According to r2SCAN with HSE06 band edges, a Mgᵢ center in dimagnesium silicate [Fd3̄m] (remark: further charges may be stable) has a no. of unpaired e⁻ (charge +2) of 0.00 and a no. of unpaired e⁻ (charge +1) of 1. According to r2SCAN+rVV10 with HSE06 band edges, a V_As center in As₂SO₆ [P2₁2₁2] (remark: further charges may be stable) has a no. of unpaired e⁻ (charge +1) of 0.00, a no. of unpaired e⁻ (charge 0) of 1, a no. of unpaired e⁻ (charge -1) of 0.00, a no. of unpaired e⁻ (charge -2) of 1 and a no. of unpaired e⁻ (charge -3) of 0.00. At the r2SCAN with HSE06 band edges level, a N_O center in SrSnV₂O₈ [C2/c] (Wyck. 8f, x/a = 0.23, y/b = 0.23, z/c = 0.21) (remark: further charges may be stable) shows a no. of unpaired e⁻ (charge +3) of 0.00, a no. of unpaired e⁻ (charge +2) of 1, a no. of unpaired e⁻ (charge 0) of 1 and a no. of unpaired e⁻ (charge -1) of 0.00. According to r2SCAN with HSE06 band edges, O vacancy in MgSb2O4 [P42/mbc] (site 8h at 0.13 0.4 0) (remark: further charges may be stable) has a no. of unpaired e⁻ (charge +2) of 0.00, a no. of unpaired e⁻ (charge +1) of 1 and a no. of unpaired e⁻ (charge 0) of 0.00. At the r2SCAN with HSE06 band edges level, a Mg_Ga center in ordered Ba₀.₅Ca₀.₅Ga₂O₄ [Imm2] shows a no. of unpaired e⁻ (charge +2) of 1, a no. of unpaired e⁻ (charge 0) of 1 and a no. of unpaired e⁻ (charge -1) of 0.00. According to r2SCAN with HSE06 band edges, a Co_Si center in 3C-carborundum has a no. of unpaired e⁻ (charge +1) of 0.00, a no. of unpaired e⁻ (charge 0) of 1 and a no. of unpaired e⁻ (charge -1) of 2. According to r2SCAN with HSE06 band edges, a Sn_In center in wolframite-type indium orthovanadate (remark: further charges may be stable) has a no. of unpaired e⁻ (charge +1) of 0.00 and a no. of unpaired e⁻ (charge 0) of 1. At the r2SCAN+rVV10 with HSE06 band edges level, V on Mg's site in Ba2MgBi2 [Cmc21] shows a no. of unpaired e⁻ (charge +1) of 2, a no. of unpaired e⁻ (charge 0) of 3 and a no. of unpaired e⁻ (charge -1) of 4. According to r2SCAN with HSE06 band edges, a V_Ba center in BaNdGaO₄ [P2₁2₁2₁] (remark: further charges may be stable) has a no. of unpaired e⁻ (charge +2) of 0.00, a no. of unpaired e⁻ (charge 0) of 0.00, a no. of unpaired e⁻ (charge -1) of 1 and a no. of unpaired e⁻ (charge -2) of 0.00. At the r2SCAN with HSE06 band edges level, a C_O center in SrAs₂O₆ [P3̄1m] (remark: further charges may be stable) shows a no. of unpaired e⁻ (charge +4) of 0.00, a no. of unpaired e⁻ (charge +3) of 1, a no. of unpaired e⁻ (charge +2) of 0.00, a no. of unpaired e⁻ (charge +1) of 1 and a no. of unpaired e⁻ (charge 0) of 0.00. According to r2SCAN with HSE06 band edges, a Hf_Ba center in Ba₃HfF₁₀ [Cmcm] (4c site (0, 0.11, 0.25)) has a no. of unpaired e⁻ (charge +2) of 0.00, a no. of unpaired e⁻ (charge 0) of 0.00 and a no. of unpaired e⁻ (charge -1) of 1. At the r2SCAN+rVV10 with HSE06 band edges level, a Br_Se center in ordered MgTe₀.₅Se₀.₅ [I4̄2d] shows a no. of unpaired e⁻ (charge +1) of 0.00 and a no. of unpaired e⁻ (charge 0) of 1. According to r2SCAN+rVV10 with HSE06 band edges, a Sb_Ge center in low-temperature germanium disulphide [Fdd2] (16b position, fractional coordinates 0.12, 0.11, 0.27) has a no. of unpaired e⁻ (charge +1) of 0.00, a no. of unpaired e⁻ (charge 0) of 1 and a no. of unpaired e⁻ (charge -1) of 0.00. According to r2SCAN with HSE06 band edges, O vacancy in Mg6GeO8 [Fm-3m] (site 24e at 0.23 0 0) (remark: further charges may be stable) has a no. of unpaired e⁻ (charge +2) of 0.00, a no. of unpaired e⁻ (charge +1) of 1 and a no. of unpaired e⁻ (charge 0) of 0.00. At the r2SCAN with HSE06 band edges level, a Cr_Cu center in tricopper nitride [Pm3̄m] shows a no. of unpaired e⁻ (charge 0) of 5. At the r2SCAN with HSE06 band edges level, a C_O center in Y(SeO₃)F [P2₁/m] (Wyckoff position 2e at (0.08, 0.25, 0.48)) (remark: further charges may be stable) shows a no. of unpaired e⁻ (charge +1) of 1, a no. of unpaired e⁻ (charge 0) of 0.00 and a no. of unpaired e⁻ (charge -2) of 0.00. At the r2SCAN+rVV10 with HSE06 band edges level, N on O's site in L-SbOF [Pnma] shows a no. of unpaired e⁻ (charge +3) of 0.00, a no. of unpaired e⁻ (charge 0) of 1 and a no. of unpaired e⁻ (charge -1) of 0.00. According to r2SCAN with HSE06 band edges, a Mg_Al center in Ga₃Al₂P₃S₃ [Pmm2] (remark: further charges may be stable) has a no. of unpaired e⁻ (charge 0) of 1 and a no. of unpaired e⁻ (charge -1) of 0.00. According to r2SCAN with HSE06 band edges, a v_V center in BiZn₂VO₆ [P1̄] has a no. of unpaired e⁻ (charge +2) of 1, a no. of unpaired e⁻ (charge +1) of 0.00, a no. of unpaired e⁻ (charge 0) of 1, a no. of unpaired e⁻ (charge -1) of 0.00 and a no. of unpaired e⁻ (charge -2) of 1. According to r2SCAN+rVV10 with HSE06 band edges, a V_P center in NaP₁₅ [P1̄] (2i position, fractional coordinates 0.11, 0.91, 0.35) (remark: further charges may be stable) has a no. of unpaired e⁻ (charge +1) of 0.00, a no. of unpaired e⁻ (charge 0) of 1 and a no. of unpaired e⁻ (charge -1) of 0.00. According to r2SCAN with HSE06 band edges, a V_Mg center in Mg₂Ti₃O₈ [P6₃mc] (2b site (1/3, 2/3, 0)) has a no. of unpaired e⁻ (charge +4) of 0.00, a no. of unpaired e⁻ (charge +3) of 1, a no. of unpaired e⁻ (charge +2) of 2 and a no. of unpaired e⁻ (charge -2) of 0.00. According to r2SCAN with HSE06 band edges, a N_O center in BaSc₂Si₃O₁₀ [P2₁/m] (4f site at (0.46, 0.14, 0.17)) (remark: further charges may be stable) has a no. of unpaired e⁻ (charge 0) of 1 and a no. of unpaired e⁻ (charge -1) of 0.00. According to r2SCAN with HSE06 band edges, a La_Sr center in Sr₂Hf₃O₈ [C2/m] (remark: further charges may be stable) has a no. of unpaired e⁻ (charge +1) of 0.00 and a no. of unpaired e⁻ (charge 0) of 1. At the r2SCAN with HSE06 band edges level, Sr vacancy in Sr3B6O11F2 [P21] (site 2a at 0.44 0.64 0.47) shows a no. of unpaired e⁻ (charge +1) of 1, a no. of unpaired e⁻ (charge 0) of 0.00, a no. of unpaired e⁻ (charge -1) of 1 and a no. of unpaired e⁻ (charge -2) of 0.00.